Simulation summary

r2SCAN predicts that Tl2CdSnS4 (P4/nbm) has a density of 6.08 g/cm³, an energy above competing phases of 16 meV/atom and a cohesive energy of 3.10 eV/atom.